DFT results

Q: What does HSE06 hybrid DFT give for AlNbO4 in I41md?
A: The unit cell volume is 245.8 Å³ and the number of atoms in the cell is 24.

Q: What does r2SCAN meta-GGA give for aluminum vanadium oxide (Al<sub>2</sub>V<sub>3</sub>O<sub>8</sub>) in P4<sub>3</sub>2<sub>1</sub>2, No. 96?
A: The unit cell volume is 539.8 Å³ and the number of atoms in the cell is 52.

Q: What does DFT (PBE) give for Ti in P6/mmm?
A: The unit cell volume is 51.62 Å³ and the number of atoms in the cell is 3.

Task: estimate the PET-OMAD-S (machine-learned potential) result for Cd<sub>3</sub>Hg<sub>2</sub>S<sub>3</sub>Te<sub>2</sub> in I-4m2, No. 119.
Answer: unit cell volume 569.5 Å³ and number of atoms in the cell 20

Task: estimate the DFT (PBEsol) result for Al<sub>2</sub>AsP in P-4m2, No. 115.
Answer: unit cell volume 86.60 Å³ and number of formula units Z 1

Q: What does r2SCAN+rVV10 give for NbTe4 in P4/mcc?
A: The unit cell volume is 294.4 Å³ and the number of formula units Z is 2.

Q: What does r2SCAN meta-GGA give for half-Heusler TiNiGe?
A: The unit cell volume (12 atoms) is 177.4 Å³.

Task: estimate the HSE06 hybrid DFT result for Al3LuSc2O9 in P3m1.
Answer: unit cell volume (15 atoms) 177.6 Å³

Q: What does DFT (PBEsol) give for Sr<sub>4</sub>SeS<sub>3</sub> in Pm-3m, No. 221?
A: The unit cell volume is 220.0 Å³, the number of formula units Z is 1 and the volume per atom is 27.50 Å³.

Q: What does r2SCAN meta-GGA give for Mn<sub>2</sub>Co<sub>3</sub>Pt<sub>2</sub>Ni intermetallic in I-4m2, No. 119 (remark: doubtful)?
A: The unit cell volume is 206.3 Å³ and the number of formula units Z is 2.

Task: estimate the DFT (PBEsol) result for Hf5ZrZn2O2 in Amm2.
Answer: unit cell volume 319.4 Å³ and number of atoms in the cell 20

Task: estimate the HSE06 hybrid DFT result for strontium titanium niobium oxide (Sr<sub>4</sub>Ti<sub>3</sub>Nb<sub>2</sub>O<sub>15</sub>) in R-3m, No. 166.
Answer: unit cell volume (hexagonal axes, 72 atoms) 900.0 Å³ and volume per atom 12.50 Å³

Task: estimate the PET-MAD-S 1.6 (machine-learned potential) result for indium aluminum nitride (InAlN<sub>2</sub>) in P3m1, No. 156.
Answer: unit cell volume 51.47 Å³ and number of formula units Z 1

Task: estimate the MACE-MPA-0 (machine-learned potential) result for BaCaO2 in P4/mmm.
Answer: unit cell volume (4 atoms) 73.80 Å³

Task: estimate the r2SCAN meta-GGA result for UIn3 in Pm-3m.
Answer: unit cell volume (Z = 1) 99.28 Å³

Task: estimate the DFT (PBEsol) result for palladium platinum selenide (PdPt<sub>3</sub>Se<sub>8</sub>) in R-3, No. 148.
Answer: unit cell volume (hexagonal axes) 693.0 Å³ and number of formula units Z 3